- poitevinite (CuSO4·H2O): r2SCAN+U mass per unit volume 3.35 g/cc, decomposition energy ΔEd (compound minus competing phases) -13 meV/atom
- Ba5(BO3)3Br (C2221): r²SCAN volume per atom 18 A^3/atom
- NiTiTeO6 (P-31c): r2SCAN+U abs(CQ) for O 6.13 MHz, max. NQR freq. (O) 1.70 MHz
- HfZrO4 (hafnium zirconate) (I41/a): r²SCAN Hf–O nearest-neighbor distance 2.06 Å, Zr–O nearest-neighbor distance 2.07 Å
- SrGeSb2O8 (C2/m): PBEsol lowest zone-center optical phonon frequency (negative if imaginary) -54.29 cm-1, direction-averaged optical dielectric constant 3.926, directionally averaged long-wavelength refractive index 1.981
- BaAl2Si2O8 (P-3), holes: r2SCAN + spin-orbit coupling (remark: The holes are so heavy that they may hop rather than move in bands, which the calculation assumes) maximum power factor divided by relaxation time at room temperature 13 ×10¹⁰ W/(m K² s), maximum power factor divided by relaxation time at 600 K 14 ×10¹⁰ W/(m K² s), maximum power factor divided by relaxation time at 900 K 15 ×10¹⁰ W/(m K² s)
- PbBi6Te10 (R-3m): r2SCAN+rVV10 effective hole mass parallel to the ab plane 0.20 m0, c-axis hole mass mh,c 1.2 m0
- Mg3ZnTe4 (P-43m): r2SCAN+rVV10 and r2SCAN highest electromechanical coupling k² in the thickness-shear mode 0.7 %, maximum effective transverse piezoelectric coefficient e31,f 0.11 C/m2, max. energy harvesting FoM 0.2 GPa
- MoPd (Pmma): r²SCAN lowest zone-center optical phonon frequency (negative if imaginary) 92.39 cm-1
- ZnMnGe2O6 (P21/c): r2SCAN+U heat of formation -1.9 eV atom⁻¹
- Pd3Ag4Au (Immm): r²SCAN optical dielectric constant (real part, 633 nm) -9.0, imaginary part of the dielectric constant at a wavelength of 633 nm 14
- Sr3Au3Ga8 (C2/m): r²SCAN avg. Bader vol. (Sr) 18.0 Å3, avg. Bader vol. (Au) 27.0 Å3, avg. Bader vol. (Ga) 19.5 Å3
- MnTaNbO6 (P21212): r2SCAN+U convex hull distance ΔE_hull 0.0 meV/atom, mass per unit volume 6.63 g/cc, energy of formation including the spin-orbit interaction -2.930 eV atom⁻¹
- Ti6CN (P-31c): r²SCAN root-mean-square displacement of Ti along one axis at 0 K 0.043 Å, root-mean-square displacement of C along one axis at 0 K 0.055 Å, root-mean-square displacement of N along one axis at 0 K 0.053 Å
- NASICON-type NTP: r²SCAN r²SCAN bandgap excluding SOC 2.97 eV
- Rb2Tl3NpS6 (C2/m): r2SCAN+rVV10 shifted to the HSE06 gap n∞ 2.61, electronic part of the relative permittivity (εel) 6.80, n at 589 nm 3.26, long-wavelength Δn 0.321, optical anisotropy Δn (589 nm) 0.749, E_onset (direct absorption, α = 1/μm) 2.15 eV
- ErH2 on AlGaN2(000-1): r²SCAN specific interfacial energy 0.59 J/m2
- Ti2RhCu (P4/mmm): r²SCAN net magnetic moment μ 0.0 Bohr magnetons per atom
- Na4RuH6 (R-3c): HSE06 electronic part of the relative permittivity (εel) 3.34, refractive index n 1.83, birefringence 0.014, sub-gap reflectivity R 0.086, clamped-ion polarisability 13.9 Å³ per formula unit
- PaRu2In (Fm-3m): PET-MAD-S 1.6 (machine-learned potential) lowest zone-center optical phonon frequency (negative if imaginary) 109.3 cm-1
- MgZn2O3 (Imm2), Li on Zn's site: r2SCAN with HSE06 band edges (remark: further charges may be stable) zero-phonon line (ZPL) for electron capture at q = 0 2.27 eV, reorganisation energy λ for electron capture by a centre of charge 0 0.81 eV, average vibrational quantum for electron capture by a centre of charge 0 52 meV, lower bound on the electron–phonon coupling strength (Huang–Rhys S) for electron capture at defect charge 0 15.6, classical barrier for electron capture by multiphonon emission at a center of charge 0 0.67 eV, PL band maximum ħω_max for radiative capture of a CBM electron in charge state 0 1.47 eV
- CaPbMgI6 (P312): r2SCAN+rVV10 net magnetic moment μ 0.0 Bohr magnetons per atom
- SrMg2H6 (P4/mmm): MACE-MPA-0 (machine-learned potential) lowest zone-center optical phonon frequency (negative if imaginary) 143.1 cm-1
- GaSnON (Pca21), at 600 K: r2SCAN+rVV10 phonon thermal conductivity in the a direction inside one 100 nm grain 6.5 W/(m K), κL along b in a single 100 nm grain 0.76 W/(m K), κL along c in a single 100 nm grain 8.1 W/(m K)
- Zr2O3 (Pnma): r2SCAN+rVV10 mass per unit volume 6.91 g/cc, cohesive energy 7.54 eV atom⁻¹
- LiAgGa2S4 (I-42m): PET-MAD-S 1.6 (machine-learned potential) G_Hill 22.49 GPa, Young's modulus (Voigt–Reuss–Hill average) 59.50 GPa, second-order elastic constant C11 74.34 GPa, second-order elastic constant C12 53.41 GPa, second-order elastic constant C13 42.15 GPa, second-order elastic constant C33 79.75 GPa
- NaTl2InCl6 (P21/c): r2SCAN+rVV10 heat of formation -1.5 eV atom⁻¹
- stannite-type copper magnesium tin sulfide, Mg antisite on the Sn site: r2SCAN with HSE06 band edges (remark: further charges may be stable) unpaired-spin count for q = -1 1, unpaired-spin count for q = -2 0.00
- CaMg2Au2Ga2 (R-3m): r²SCAN mean atoms-in-molecules (AIM) charge on Ca 1.43 e, mean atoms-in-molecules (AIM) charge on Mg 1.55 e, mean atoms-in-molecules (AIM) charge on Au -2.12 e, mean atoms-in-molecules (AIM) charge on Ga -0.14 e
- CsBrF6 (R-3m), (11-20) surface, 11.5 Å film: r²SCAN mean NN distance 2.041 Å, vertical distance between the film's topmost and bottommost nuclei 11.43 Å, shortest interatomic distance 1.866 Å
- Ba2MgPt4Sn3 (P-4m2): r²SCAN worst-axis resistivity scaling figure of merit ρ0 × λ 26.0 ×10⁻¹⁶ Ω m²
- CuPd(110)/K2NiF4-structured Sr2TiO4(001) interface: r2SCAN+rVV10 with HSE06 band edges n-SBH 1.39 eV